| formula | space group | system | theory | remark | result |
|---|---|---|---|---|---|
| Ba3Mg4Pd4 | Immm | - | r²SCAN | - | width of hyperbolic range 0.00 eV; mean interband ε2 from 800 to 2500 nm 30 |
| CuMn(SeO4)2 | C2/m, monoclinic | - | r²SCAN+U | - | energy of formation -0.94 eV per atom |
| ordered W0.5Mo0.5S0.5Se1.5 | Pm, monoclinic | isolated sheet, 2-layer-thick film | r²SCAN+D3(BJ) | doubtful | surface electron affinity 4.39 eV |
| BaLaCuTe3 | Cmcm, orthorhombic | - | r²SCAN and r²SCAN+rVV10 | - | static permittivity 14.9 |
| Ba2Au7Zn | P-4m2, tetragonal | - | r²SCAN | - | unscreened plasma energy of free electrons 4.10 eV; least unscreened plasma energy over polarisations 3.10 eV; plasmonic quality −ε1/ε2 at 633 nm 0.43; sunlight absorbed by an opaque piece 41 %; daylight through a 10 nm film 36 %; width of hyperbolic range 0.00 eV |
| BaMgSnTe3 | P21/m, monoclinic | - | r²SCAN+rVV10 | - | gap slope with pressure -167 meV/GPa; computed gap slope with log volume 2.97 eV; computed least direct gap slope with log volume 2.46 eV; hydrostatic bulk modulus 17.7 GPa |
| TlCdSbBr6 | P312 | (11-20) surface, 7.1 Å film | r²SCAN+rVV10 | - | computed smallest direct gap 3.269 eV |
| wurtzite GaN | P63mc | As on N's site next to P on N's site | HSE | - | binding energy (positive if they attract) (As_N(+1) + P_N(+1) → As_N–P_N(+2)) 1.44 eV; binding energy (positive if they attract) (As_N(+1) + P_N(0) → As_N–P_N(+1)) 0.62 eV; binding energy (positive if they attract) (As_N(0) + P_N(0) → As_N–P_N(0)) -0.02 eV |
| Rb5KBr6 | C2/m, monoclinic | - | r²SCAN+rVV10 | - | distance to the next valence band 0.00 eV |
| Hf2ZrNi2 | P4/mbm, tetragonal | - | r²SCAN | - | resistivity times mean free path along worst axis 23.5 ×10⁻¹⁶ Ω m² |
| YAuZnGa2 | I-4m2, tetragonal | - | r²SCAN | - | colour CIELAB (L*) 74; colour CIELAB (a*) 4; colour CIELAB (b*) 0.00; colour CIELAB (C*) 4 |
| CsHg(CO3)2 | C2/c, monoclinic | - | r²SCAN | - | mean Bader charge (Cs) 0.93 e; mean Bader charge (Hg) 1.16 e; mean Bader charge (C) 2.37 e; mean Bader charge (O) -1.14 e |
| In2Se5 | Cc, monoclinic | - | r²SCAN+SOC | - | undoped conductivity over relaxation time (best conducting, 900 K) 0.0014 ×10¹⁸ per Ω m s; undoped conductivity over relaxation time (second, 900 K) 0.00084 ×10¹⁸ per Ω m s; undoped conductivity over relaxation time (third, 900 K) 0.00072 ×10¹⁸ per Ω m s |
| NaZnCrO4 | I-4, tetragonal | - | HSE | - | sizes of the largest moments within atomic spheres (Cr) 0.81 μB |
| WNb2AlC2 | P3m1, trigonal | - | LAK | - | density of states within about 0.4 eV of the Fermi level 0.400 states/eV per atom |
| K2SrThS4 | P2/m | - | r²SCAN+rVV10 shifted to the HSE06 gap | - | refractive index at 589 nm (at 37° from c) 2.10; refractive index at 589 nm (along b) 2.21; refractive index at 589 nm (at 19° from a) 2.23 |
| AlGaN2 | P-4m2 | 3 + 3 superlattice | PET-OMat-S (machine-learned potential) | - | volume 11.2 Å³ per atom |
| C3H3O3N3 | C2/c | - | r²SCAN+rVV10 | - | energy of formation -0.71 eV per atom |
| Mg14CoFeO16 | P4/mmm, tetragonal | - | HSE | - | electronic permittivity 3.19; refractive index 1.79; birefringence 0.018; reflectance below the gap 0.080; electronic polarisability 30.2 Å³ per formula unit |
| KSb4F13 | I-4, tetragonal | - | HSE | - | computed band gap 6.11 eV |
| CuGa3P2Se2 | P-4m2, tetragonal | p-type carriers | r²SCAN+SOC | The undoped crystal's own electrons and holes change the coefficient by 10 μV/K or more up to 10¹⁹ per cm³ at 900 K, and the second set's often at heavier doping and lower temperature too. Those values hang on the gap, and on giving electrons and holes the same relaxation time. r2SCAN usually makes a gap too narrow. HSE06 gives these bands a gap of 1.53 eV | highest power factor over relaxation time (300 K) 15 ×10¹⁰ W/(m K² s); highest power factor over relaxation time (600 K) 39 ×10¹⁰ W/(m K² s); highest power factor over relaxation time (900 K) 55 ×10¹⁰ W/(m K² s) |
| NiGa2TeO6 | C2/c, monoclinic | - | r²SCAN+U | - | net moment 0.00 μB per atom |
| CaMn2Bi2 | P21/m, monoclinic | - | r²SCAN | not the ground state; doubtful | lowest optical phonon at the zone centre (negative if imaginary) 38.09 cm⁻¹ |
| NbW3S2Se6 | Imm2, orthorhombic | neutral Se-on-S antisite defect, 24-atom supercell | r²SCAN+D3(BJ) | - | mean outward shift of the defect site's first shell of neighbours 0.043 Å; largest shift of a host atom 0.050 Å |